Computed values

orthorhombic Cs2CoO3(001) surface (space group Cmce, no. 64), top layer CsO, then CsO and Co
functional: r2SCAN+U
tensile surface stress averaged over directions: 0.4 N/m